First-principles data

With HSE06 with spin–orbit coupling, we obtain for the In0.4375Ga0.5625As0.75Sb0.25–In0.875Al0.0625Ga0.0625As heterointerface, pseudomorphic on InP(001) a conduction band step from the first layer to the second layer of -0.199 eV, a valence band step from the second layer to the first layer of 0.245 eV, a computed E_g(first layer) of 0.437 eV and a computed E_g(second layer) of 0.483 eV. With HSE06 with spin–orbit coupling, we obtain for the GaN–In0.125Al0.25Ga0.625N heterointerface, pseudomorphic on GaN(0001) a conduction band step from the first layer to the second layer of -0.082 eV, a computed E_g(first layer) of 3.223 eV and a computed E_g(second layer) of 3.202 eV. With a dielectric-dependent hybrid with spin–orbit coupling, we obtain for the CaSn0.75Hf0.25O3–PbSnO3 heterointerface, pseudomorphic on NdScO3(001) (remark: this method failed a lab check: barrier for electrons) a conduction band step from the first layer to the second layer of -1.145 eV.